Computed values

CaCu2Ga [No. 166] by r2SCAN meta-GGA => reflectance (λ = 450 nm) 48 %, reflectance (λ = 550 nm) 61 %, reflectance (λ = 633 nm) 73 %, reflectance (λ = 650 nm) 75 %
Pd3Pt3Al2 [No. 47] by r2SCAN meta-GGA => reflectance (λ = 450 nm) 61 %, reflectance (λ = 550 nm) 65 %, reflectance (λ = 633 nm) 62 %, reflectance (λ = 650 nm) 61 %
LaYRh4In2 [No. 187] by r2SCAN meta-GGA => reflectance (λ = 450 nm) 55 %, reflectance (λ = 550 nm) 59 %, reflectance (λ = 633 nm) 60 %, reflectance (λ = 650 nm) 60 %
BaGaSn2 [No. 11] by r2SCAN meta-GGA => reflectance (λ = 450 nm) 57 %, reflectance (λ = 550 nm) 52 %, reflectance (λ = 633 nm) 50 %, reflectance (λ = 650 nm) 50 %
Ag2Ga10Sn [No. 69] by r2SCAN meta-GGA => reflectance (λ = 450 nm) 86 %, reflectance (λ = 550 nm) 87 %, reflectance (λ = 633 nm) 86 %, reflectance (λ = 650 nm) 86 %
Pd6Ag2P [Fm-3m] by r2SCAN meta-GGA => reflectance (λ = 450 nm) 47 %, reflectance (λ = 550 nm) 48 %, reflectance (λ = 633 nm) 60 %, reflectance (λ = 650 nm) 61 %
Sc3IrGa2 [No. 123] by r2SCAN meta-GGA => reflectance (λ = 450 nm) 53 %, reflectance (λ = 550 nm) 56 %, reflectance (λ = 633 nm) 58 %, reflectance (λ = 650 nm) 58 %
HfRuIr2 [No. 123] by r2SCAN meta-GGA => reflectance (λ = 450 nm) 43 %, reflectance (λ = 550 nm) 56 %, reflectance (λ = 633 nm) 62 %, reflectance (λ = 650 nm) 62 %
YAg4Au [No. 216] by r2SCAN meta-GGA => reflectance (λ = 450 nm) 52 %, reflectance (λ = 550 nm) 59 %, reflectance (λ = 633 nm) 56 %, reflectance (λ = 650 nm) 57 %
LaY2Ir2PtZn3 [No. 38] by r2SCAN meta-GGA => reflectance (λ = 450 nm) 52 %, reflectance (λ = 550 nm) 53 %, reflectance (λ = 633 nm) 60 %, reflectance (λ = 650 nm) 61 %
ordered SrNi2Ge0.5Si0.5 [No. 164] by r2SCAN meta-GGA => reflectance (λ = 450 nm) 47 %, reflectance (λ = 550 nm) 45 %, reflectance (λ = 633 nm) 48 %, reflectance (λ = 650 nm) 50 %
TaMo5 [No. 65] by r2SCAN meta-GGA => reflectance (λ = 450 nm) 60 %, reflectance (λ = 550 nm) 58 %, reflectance (λ = 633 nm) 60 %, reflectance (λ = 650 nm) 61 %
LaScAu4In2 [No. 166] by r2SCAN meta-GGA => reflectance (λ = 450 nm) 48 %, reflectance (λ = 550 nm) 60 %, reflectance (λ = 633 nm) 68 %, reflectance (λ = 650 nm) 69 %
SrPt2Ge [Pnma] by r2SCAN meta-GGA => reflectance (λ = 450 nm) 49 %, reflectance (λ = 550 nm) 49 %, reflectance (λ = 633 nm) 46 %, reflectance (λ = 650 nm) 46 %
ScRuPdAl [No. 99] by r2SCAN meta-GGA => reflectance (λ = 450 nm) 41 %, reflectance (λ = 550 nm) 47 %, reflectance (λ = 633 nm) 55 %, reflectance (λ = 650 nm) 56 %
Ni3As [Cmcm] by r2SCAN meta-GGA => reflectance (λ = 450 nm) 50 %, reflectance (λ = 550 nm) 58 %, reflectance (λ = 633 nm) 60 %, reflectance (λ = 650 nm) 60 %
Sc6Rh5Ge [No. 71] by r2SCAN meta-GGA => reflectance (λ = 450 nm) 31 %, reflectance (λ = 550 nm) 38 %, reflectance (λ = 633 nm) 52 %, reflectance (λ = 650 nm) 56 %
Cu5Zn3 [No. 123] by r2SCAN meta-GGA => reflectance (λ = 450 nm) 44 %, reflectance (λ = 550 nm) 90 %, reflectance (λ = 633 nm) 96 %, reflectance (λ = 650 nm) 96 %
Pd2PtBi4 [No. 166] by r2SCAN meta-GGA => reflectance (λ = 450 nm) 60 %, reflectance (λ = 550 nm) 64 %, reflectance (λ = 633 nm) 70 %, reflectance (λ = 650 nm) 70 %
NbRh5In4 [P4/mmm] by r2SCAN meta-GGA => reflectance (λ = 450 nm) 47 %, reflectance (λ = 550 nm) 51 %, reflectance (λ = 633 nm) 51 %, reflectance (λ = 650 nm) 52 %
Fe4Pt5Zn [No. 123] by r2SCAN meta-GGA => reflectance (λ = 450 nm) 56 %, reflectance (λ = 550 nm) 60 %, reflectance (λ = 633 nm) 58 %, reflectance (λ = 650 nm) 58 %
Ag3AsSe4 [No. 215] by r2SCAN+rVV10 => reflectance (λ = 450 nm) 26 %, reflectance (λ = 550 nm) 28 %, reflectance (λ = 633 nm) 25 %, reflectance (λ = 650 nm) 25 %
ordered LaPt2As1.5P0.5 [No. 115] by r2SCAN meta-GGA => reflectance (λ = 450 nm) 45 %, reflectance (λ = 550 nm) 44 %, reflectance (λ = 633 nm) 45 %, reflectance (λ = 650 nm) 46 %
Sc8C4O [No. 166] by r2SCAN meta-GGA => reflectance (λ = 450 nm) 32 %, reflectance (λ = 550 nm) 35 %, reflectance (λ = 633 nm) 44 %, reflectance (λ = 650 nm) 45 %
Mg2Rh5GeB2 [No. 127] by r2SCAN meta-GGA => reflectance (λ = 450 nm) 43 %, reflectance (λ = 550 nm) 49 %, reflectance (λ = 633 nm) 47 %, reflectance (λ = 650 nm) 47 %
TaV2 [P63/mmc] by r2SCAN meta-GGA => reflectance (λ = 450 nm) 62 %, reflectance (λ = 550 nm) 64 %, reflectance (λ = 633 nm) 61 %, reflectance (λ = 650 nm) 61 %
TiRhPdIn [F-43m] by r2SCAN meta-GGA => reflectance (λ = 450 nm) 51 %, reflectance (λ = 550 nm) 43 %, reflectance (λ = 633 nm) 44 %, reflectance (λ = 650 nm) 45 %
LiCo5S8 [F-43m] by r2SCAN meta-GGA => reflectance (λ = 450 nm) 40 %, reflectance (λ = 550 nm) 37 %, reflectance (λ = 633 nm) 36 %, reflectance (λ = 650 nm) 36 %
Zr6Pd16Al7 [No. 225] by r2SCAN meta-GGA => reflectance (λ = 450 nm) 55 %, reflectance (λ = 550 nm) 56 %, reflectance (λ = 633 nm) 57 %, reflectance (λ = 650 nm) 57 %
Ni7GaAs2 [No. 139] by r2SCAN meta-GGA => reflectance (λ = 450 nm) 48 %, reflectance (λ = 550 nm) 62 %, reflectance (λ = 633 nm) 64 %, reflectance (λ = 650 nm) 64 %
Ta3Rh3Pd2 [No. 47] by r2SCAN meta-GGA => reflectance (λ = 450 nm) 59 %, reflectance (λ = 550 nm) 62 %, reflectance (λ = 633 nm) 61 %, reflectance (λ = 650 nm) 62 %
CuAg12In3 [No. 123] by r2SCAN meta-GGA => reflectance (λ = 450 nm) 65 %, reflectance (λ = 550 nm) 83 %, reflectance (λ = 633 nm) 88 %, reflectance (λ = 650 nm) 88 %